Simulation summary

| Crystal | Space group | System | Theory | Result |
|---|---|---|---|---|
| LaNiSi | I4₁md | - | DFT-r2SCAN | Si 3p PDOS per atom integrated over occupied states 3.1; occupied Si 3p band center relative to the Fermi level -2.40 eV |
| Ni₅MnSe₈ | F4̄3m | - | DFT-r2SCAN | net spin moment 0.16 Bohr magnetons per atom |
| Li₄HfS₄ | C2/m | - | r²SCAN shifted to the HSE06 gap | calculated offset of the absorption onset above the band gap 0.05 eV; direct absorption onset at α = 10 μm⁻¹ 3.66 eV; direct-transition absorption coefficient α(589 nm) 0.00 per μm; ideal PCE at 0.5 μm absorber thickness (direct transitions only) 14.4 % |
| Al0.733Ru0.267P | F-43m | random alloy | DFT-r2SCAN | mixing energy per atom (ΔE_mix) 156.1 meV atom⁻¹; interaction parameter Ω 1.597 eV per shared site; net magnetic spin moment μ_spin 0.00 Bohr magnetons per atom; D_calc 3.26 g/cm^3; relative volume deviation from Vegard's law 0.7 % |
| Ba₃Rh₂HfO₉ | P3̄m1 | - | DFT-r2SCAN | density of states at the Fermi level 0.53 per eV per atom |
| FeCo₂Al₄ | I4/mmm | - | DFT-r2SCAN | logarithmic derivative of the magnetic moment with respect to volume 3.37; hydrostatic bulk modulus 132 GPa |
| Sc3PtGa5 | P-62m | - | PBEsol with spin–orbit coupling | Tc (μ* = 0.10) 0.00 K; Tc (μ* = 0.16) 0.00 K |
| C₁₂H₂₂BN | P2₁ | - | r²SCAN+rVV10 | CBM effective mass 2.60 m_0 |
| (101̄0)-oriented Tl₃V₅O₁₄ surface | P31m | outermost layer O, subsurface Tl, from the bulk band edges | DFT-HSE06 | E_vac − E_CBM 4.87 eV |
| fergusonite LaNbO₄ | C2/c | Mg_La, in the growth limit that most favours this defect | r²SCAN with HSE06 band edges | formation energy in the +3 charge state with the Fermi level at the valence band maximum -0.29 eV; formation energy in the +2 charge state with the Fermi level at the valence band maximum 0.16 eV; formation energy in the -1 charge state with the Fermi level at the valence band maximum 3.92 eV |
| CaIn₂SnBr₆ | R3 | - | r²SCAN+rVV10 | electron DOS mass mde 1.3 m_0; conduction band effective density of states Nc at 300 K 3.8e+19 cm^-3; splitting between the lowest and second-lowest conduction bands 0.51 eV; mh* 1.5 m_0; hole DOS mass mdh 1.4 m_0; NV (300 K) 4.2e+19 cm^-3 |
| BaCaGeBi | Pmmm | - | r²SCAN+SOC | DOS near EF (about ±0.2 eV) 0.494 states/eV per atom; ⟨vF⟩ 7.015 10⁵ m/s |